First-principles data

| formula | symmetry | case | theory | result |
|---|---|---|---|---|
| Ni5ZnSe | P4/mmm | - | GGA-PBEsol | lowest zone-centre optic mode frequency (negative when imaginary) 135.6 cm^-1; basal-plane resistivity due to electron-phonon scattering at room temperature 32.87 μΩ·cm; 300 K lattice-scattering resistivity along c 20.05 μΩ·cm; electron-phonon coupling constant λ 0.132; mean free path le of conduction electrons at room temperature 12.37 nm |
| aluminum selenide (AlSe) | No. 194 | T = 600 K | r2SCAN+rVV10 | cubic anharmonicity of the forces at classical thermal amplitudes as a percentage of the harmonic term 23; percentage share of four-phonon interactions in the scattering of heat-conducting phonons 21; percentage of κ_lat carried by phonon coherences 1 |
| gallium nitride (GaN) | - | H interstitial defect complexed with a Ge-on-Ga substitution | r²SCAN | binding energy of the complex (energy cost of separating the pair) for Ge_Ga[+] + Hᵢ[+] → (Ge_Ga-Hᵢ)[2+] -0.44 eV; binding energy of the complex (energy cost of separating the pair) for Ge_Ga[+] + Hᵢ[-] → (Ge_Ga-Hᵢ)[0] 0.71 eV |
| Zr2CuSb | P21/m | - | r²SCAN | average atomic basin volume of zirconium from Bader analysis 16.5 Å3; average atomic basin volume of copper from Bader analysis 19.3 Å3; average atomic basin volume of antimony from Bader analysis 28.3 Å3 |
| CuAu-ordered Ga₂AsP | - | - | r2SCAN with spin–orbit coupling | a-axis electrical conductivity per relaxation time σ/τ of the undoped material at 900 K 0.00090 ×10¹⁸ per Ω m s; ratio of c-axis electrical conductivity to relaxation time at 900 K without doping 0.00092 ×10¹⁸ per Ω m s |
| Mg-Pd-Au compound MgPd₇Au₄ | No. 2 | - | r²SCAN | magnetic moment 0.00 μB per atom |
| HfTaAlC | P-6m2 | - | r²SCAN | formation enthalpy -0.69 eV atom⁻¹ |
| Ca-La-Y compound CaLa₄Y₂ | No. 166 | - | r²SCAN | atomic volume 37.6 A^3/atom |